First-principles data

According to r²SCAN+U+rVV10, MnTlKCl<sub>4</sub> (P2<sub>1</sub>/m, #11) has a VB1–VB2 splitting in the spin channel of the VBM of 0.00 eV.
At the r²SCAN+rVV10 level, MnBa<sub>2</sub>Te<sub>3</sub> (Cmcm, #63) shows a VB1–VB2 splitting in the spin channel of the VBM of 0.00 eV.
At the r²SCAN+U level, MnAgPO<sub>4</sub> (P-1, #2) shows a VB1–VB2 splitting in the spin channel of the VBM of 0.01 eV.
According to r2SCAN meta-GGA, Gd(CN2)Cl (P21/m) has a VB1–VB2 splitting in the spin channel of the VBM of 0.06 eV.
According to r2SCAN meta-GGA, Rh<sub>2</sub>Ba<sub>3</sub>O<sub>9</sub> (R-3c, #167) has a VB1–VB2 splitting in the spin channel of the VBM of 0.00 eV.
At the r2SCAN meta-GGA level, MnScAsO (P4/nmm, #129) shows a VB1–VB2 splitting in the spin channel of the VBM of 0.00 eV.
According to r2SCAN meta-GGA, CrPbSeO<sub>6</sub> (C2, #5) has a VB1–VB2 splitting in the spin channel of the VBM of 0.32 eV.
At the r²SCAN+U level, CeRbSi<sub>2</sub>O<sub>6</sub> (C2/c, #15) shows a VB1–VB2 splitting in the spin channel of the VBM of 0.00 eV and an energy spacing ΔE between the α- and β-spin valence-band tops of 2.78 eV.
According to r²SCAN+U, USc<sub>2</sub>MnO<sub>8</sub> (Cmmm, #65) has a VB1–VB2 splitting in the spin channel of the VBM of 0.09 eV.
According to r2SCAN meta-GGA, NpBaNa<sub>2</sub>F<sub>8</sub> (I-4m2, #119) has a VB1–VB2 splitting in the spin channel of the VBM of 0.00 eV and an energy spacing ΔE between the α- and β-spin valence-band tops of 2.58 eV.
According to r²SCAN+rVV10, TiCsSe<sub>2</sub> (C2/c, #15) has a VB1–VB2 splitting in the spin channel of the VBM of 0.00 eV.
At the r2SCAN meta-GGA level, HfAgSi<sub>2</sub>O<sub>7</sub> (C2, #5) shows a VB1–VB2 splitting in the spin channel of the VBM of 0.18 eV.
At the r²SCAN+U level, VNb<sub>4</sub>MgO<sub>12</sub> (P1, #1) shows a VB1–VB2 splitting in the spin channel of the VBM of 0.01 eV.
According to r2SCAN meta-GGA, Cr<sub>2</sub>Sr<sub>5</sub>N<sub>6</sub> (C2/c, #15) has a VB1–VB2 splitting in the spin channel of the VBM of 0.00 eV.
According to r²SCAN+rVV10, UScAgSe<sub>4</sub> (Imma, #74) has a VB1–VB2 splitting in the spin channel of the VBM of 0.18 eV.
At the r2SCAN meta-GGA level, NaCm(SeO4)2 (P-1) shows a VB1–VB2 splitting in the spin channel of the VBM of 0.01 eV.